Calculated properties

When Fe2Ni8As in C2/m is calculated with r2SCAN meta-GGA, the principal EFG component V_zz at the Fe site is 0.84 ×10²¹ V/m², the EFG asymmetry (Fe) is 0.90, the principal EFG component V_zz at the As site is 1.98 ×10²¹ V/m², the EFG asymmetry (As) is 0.50, the absolute value of the nuclear quadrupole coupling constant of arsenic is 14.9 MHz and the highest As NQR frequency is 7.77 MHz. We ran r2SCAN meta-GGA on La11Ru3C18 in R-3 and found that its principal EFG component V_zz at the Ru site is 14.7 ×10²¹ V/m², its EFG asymmetry (Ru) is 0.26, its absolute value of the nuclear quadrupole coupling constant of ruthenium is 163 MHz and its highest Ru NQR frequency is 48.3 MHz. When C10H10N4OS in P-1 is calculated with r2SCAN+rVV10, the principal EFG component V_zz at the O site is 14.3 ×10²¹ V/m², the EFG asymmetry (O) is 0.58, the absolute value of the nuclear quadrupole coupling constant of oxygen is 8.87 MHz, the highest O NQR frequency is 2.52 MHz, the principal EFG component V_zz at the S site is 22.4 ×10²¹ V/m² and the EFG asymmetry (S) is 0.46. When Sr2Zr3O8 in C2/m is calculated with r2SCAN meta-GGA, the principal EFG component V_zz at the Sr site is -4.48 ×10²¹ V/m², the EFG asymmetry (Sr) is 0.06, the absolute value of the nuclear quadrupole coupling constant of strontium is 33.1 MHz and the highest Sr NQR frequency is 5.51 MHz. When Ni2In-type strontium dihydride is calculated with r2SCAN meta-GGA, the principal EFG component V_zz at the Sr site is 8.76 ×10²¹ V/m², the EFG asymmetry (Sr) is 0.00, the absolute value of the nuclear quadrupole coupling constant of strontium is 64.6 MHz and the highest Sr NQR frequency is 10.8 MHz. When BaMgIn in Imm2 is calculated with r2SCAN meta-GGA, the principal EFG component V_zz at the Mg site is 1.75 ×10²¹ V/m², the EFG asymmetry (Mg) is 0.17, the absolute value of the nuclear quadrupole coupling constant of magnesium is 8.42 MHz, the highest Mg NQR frequency is 2.51 MHz, the principal EFG component V_zz at the In site is 7.41 ×10²¹ V/m² and the EFG asymmetry (In) is 0.18. We ran r2SCAN meta-GGA on Y2Rh5Zn2Sn in P4/mbm and found that its principal EFG component V_zz at the Y site is -4.68 ×10²¹ V/m², its EFG asymmetry (Y) is 0.20, its principal EFG component V_zz at the Zn site is -4.68 ×10²¹ V/m², its EFG asymmetry (Zn) is 0.27, its absolute value of the nuclear quadrupole coupling constant of zinc is 13.8 MHz and its highest Zn NQR frequency is 4.08 MHz. We ran r2SCAN meta-GGA on ThWO4(TeO3) in P21/c and found that its principal EFG component V_zz at the Th site is 28.2 ×10²¹ V/m², its EFG asymmetry (Th) is 0.82, its absolute value of the nuclear quadrupole coupling constant of thorium is 2119 MHz, its highest Th NQR frequency is 577 MHz, its principal EFG component V_zz at the W site is 28.6 ×10²¹ V/m² and its EFG asymmetry (W) is 0.08.